Q: What does r²SCAN+U+rVV10 give for tetragonal MnIn3Br5 [I4/mcm, #140]?
A: The hole mass (in the ab plane) is 0.43 m_e and the hole mass (along c) is 6.8 m_e.

Task: estimate the DFT (r2SCAN) result for the (100) surface of Ni3Cu2 [C2/m] (remark: on the NiCu side of (100), next to Ni).
Answer: barrier to splitting adsorbed H2O in r2SCAN 0.55 eV, transition-state energy for splitting H2O in r2SCAN -0.02 eV and energy of H2O's fragments side by side in r2SCAN -1.05 eV

Q: What does r²SCAN+rVV10 give for monoclinic Sr2SnGeN [P2_1/m, #11]?
A: The mean Bader charge (Sr) is 1.40 e, the mean Bader charge (Sn) is -0.82 e, the mean Bader charge (Ge) is -0.23 e and the mean Bader charge (N) is -1.75 e.

Task: estimate the DFT (r2SCAN) result for rhombohedral Ba2Sr(BO3)2 [R-3m, #166].
Answer: rms displacement at 298 K (Ba, c) 0.114 Å, rms displacement at 298 K (Ba, perpendicular to c) 0.090 Å, rms displacement at 298 K (Sr, c) 0.084 Å, rms displacement at 298 K (Sr, perpendicular to c) 0.084 Å, rms displacement at 298 K (B, c) 0.094 Å and rms displacement at 298 K (B, perpendicular to c) 0.084 Å

Task: estimate the r²SCAN+rVV10 result for a randomly mixed alloy of ZnSe0.244Te0.756 [F-43m, #216].
Answer: mixing energy 13.5 meV/atom, interaction parameter 0.147 eV per shared site, density 5.65 g/cm³ and volume above Vegard's law -0.1 %

Task: estimate the DD-RSH-CAM result for H_{i} in tetragonal InGaN2 [I-42d, #122].
Answer: transition level above valence band (+1/0) 1.59 eV and transition level below conduction band (+1/0) 0.01 eV

Q: What does DFT (r2SCAN) give for La8RhIr3Au3 [R-3m]?
A: The mean Bader basin volume (La) is 25.7 Å³, the mean Bader basin volume (Rh) is 29.4 Å³, the mean Bader basin volume (Ir) is 33.4 Å³ and the mean Bader basin volume (Au) is 36.5 Å³.

Q: What does DFT (r2SCAN) give for orthorhombic MgTi2 [Cmcm, #63]?
A: The states at the Fermi level per eV per atom of its element (Ti 3d) is 0.55.